| Formula | Space group | Method | Result |
|---|---|---|---|
| MgSe | P4$_{2}$/mnm | HSE06 hybrid DFT | cell volume V 219.2 Å³; number of atoms in the cell 8 |
| Ti$_{2}$HfS$_{6}$ | R-3 | PET-OMat-S+D3(BJ) (machine-learned potential) | cell volume V (hexagonal axes) 521.3 Å³; number of formula units Z 3; volume per atom 19.31 Å³ |
| ZrHfBr$_{3}$Cl$_{5}$ | P1 | PET-MAD-S 1.6+D3(BJ) (machine-learned potential) | cell volume V 293.6 Å³; number of formula units Z 1 |
| BeMnN₂ | I-42d, #122 | r2SCAN meta-GGA | cell volume V (16 atoms) 145.1 Å³; volume per atom 9.070 Å³ |
| ZrCrAlC | P-6m2 | MACE-MPA-0 (machine-learned potential) | cell volume V 110.8 Å³; number of atoms in the cell 8 |
| ZrTi2Fe4As4 | Pm | r2SCAN meta-GGA | cell volume V 173.2 Å³; number of atoms in the cell 11 |
| Ga$_{2}$Ni$_{2}$ScLa | P-3m1 | PET-OMat-S (machine-learned potential) | cell volume V 111.3 Å³; number of atoms in the cell 6 |
| ScMgCsSe$_{3}$ | Cmcm | r²SCAN+rVV10 | cell volume V 691.0 Å³; number of formula units Z 4; volume per atom 28.79 Å³ |